First-principles data

| Formula | Space group | Theory | Volume of the conventional unit cell (16 atoms) [Å³] | Volume per atom [Å³] |
|---|---|---|---|---|
| RhPdAuSn | F-43m | r2SCAN | 262.9 | 16.43 |